Computed values

Y2NbVO8 (I-4) by HSE06 (remark: doubtful: the cell and its end members may not have kept one structure) → energy of mixing ΔE_mix (reference states: YNbO4 and YVO4, both in space group I41/a) 6.080 meV per atom